Simulation summary

Sn₈ZnLa₄ (Pmm2); r2SCAN; states at Fermi level with spin-orbit coupling: 0.31 per eV per atom
Sr2IrAl (R3m); r²SCAN+rVV10; states at Fermi level with spin-orbit coupling: 0.67 per eV per atom
IrCu₂AgCl₈ (P1̄); r²SCAN+U; states at Fermi level with spin-orbit coupling: 0.47 per eV per atom
Zr₅Te₆ (P3̄m1); r²SCAN+rVV10; states at Fermi level with spin-orbit coupling: 0.49 per eV per atom
In₈Ir₂Ba (C2/m); r2SCAN; states at Fermi level with spin-orbit coupling: 0.30 per eV per atom
ordered Hf₀.₂₅Zr₀.₇₅V₂ (R3m); r2SCAN; states at Fermi level with spin-orbit coupling: 1.46 per eV per atom; cohesive energy with spin-orbit coupling: 4.93 eV/atom
SnZn₃ (P1̄); r2SCAN; states at Fermi level with spin-orbit coupling: 0.25 per eV per atom
PaHICl (R3m); r²SCAN+rVV10; states at Fermi level with spin-orbit coupling: 0.05 per eV per atom
InTa2Se4 (Imm2); r²SCAN+rVV10; states at Fermi level with spin-orbit coupling: 0.37 per eV per atom
ZnAu₄Ba₂Si₃ (P4̄m2); r2SCAN; states at Fermi level with spin-orbit coupling: 0.37 per eV per atom
CrCoTe₂ (P2₁/c); r²SCAN+rVV10; states at Fermi level with spin-orbit coupling: 0.15 per eV per atom
Pt₃CaP (P4/nmm); r2SCAN; states at Fermi level with spin-orbit coupling: 0.47 per eV per atom; cohesive energy with spin-orbit coupling: 5.11 eV/atom
Al₄Ir₂Ca (Pnma); r2SCAN; states at Fermi level with spin-orbit coupling: 0.48 per eV per atom; cohesive energy with spin-orbit coupling: 4.90 eV/atom
BiSr₄Te₃ (Pm3̄m); r²SCAN+rVV10; states at Fermi level with spin-orbit coupling: 0.36 per eV per atom
CuIr₂Y₂ (Immm); r2SCAN; states at Fermi level with spin-orbit coupling: 0.61 per eV per atom; cohesive energy with spin-orbit coupling: 5.67 eV/atom
Fe₈Ta₃Sc (R3m); r2SCAN; states at Fermi level with spin-orbit coupling: 0.78 per eV per atom; cohesive energy with spin-orbit coupling: 5.39 eV/atom
ZrMnTlTe₃ (Cmcm); r²SCAN+rVV10; states at Fermi level with spin-orbit coupling: 0.35 per eV per atom
Sn₃GaBa₂ (Pmm2); r2SCAN; states at Fermi level with spin-orbit coupling: 0.56 per eV per atom
Pt6GaSb (P4/mmm); r2SCAN; states at Fermi level with spin-orbit coupling: 0.44 per eV per atom
Bi₂Ti₅As₂ (Cmce); r2SCAN; states at Fermi level with spin-orbit coupling: 0.61 per eV per atom
IrRh₃Fe (P2₁/m); r2SCAN; states at Fermi level with spin-orbit coupling: 0.94 per eV per atom; cohesive energy with spin-orbit coupling: 5.44 eV/atom
Ta₁₀Ba₁₀O₂₁N₉ (Pmmm); r2SCAN; states at Fermi level with spin-orbit coupling: 0.07 per eV per atom
Pt₂Ca₆N (P2₁/c); r2SCAN; states at Fermi level with spin-orbit coupling: 0.42 per eV per atom; cohesive energy with spin-orbit coupling: 3.86 eV/atom
Pt₃PdSi₂ (Pmc2₁); r2SCAN; states at Fermi level with spin-orbit coupling: 0.16 per eV per atom
Sn₄PdIrCa₂ (Amm2); r2SCAN; states at Fermi level with spin-orbit coupling: 0.36 per eV per atom
Ga₃Pt₄Ca₂As (P4̄m2); r2SCAN; states at Fermi level with spin-orbit coupling: 0.30 per eV per atom
silicon telluride (Si₂Te₃) (P3̄1m); r²SCAN+rVV10; states at Fermi level with spin-orbit coupling: 0.42 per eV per atom
Bi₁₂Pd₄Ca (Im3̄); r²SCAN+rVV10; states at Fermi level with spin-orbit coupling: 0.42 per eV per atom
Ni₂ThH₂ (P6/mmm); r2SCAN; states at Fermi level with spin-orbit coupling: 0.46 per eV per atom
IrNi₂Te₄ (C2/m); r2SCAN; states at Fermi level with spin-orbit coupling: 0.52 per eV per atom
MoIrGa (I4mm); r2SCAN; states at Fermi level with spin-orbit coupling: 0.63 per eV per atom
CaIrPdSn2 (P4/nmm); r2SCAN; states at Fermi level with spin-orbit coupling: 0.50 per eV per atom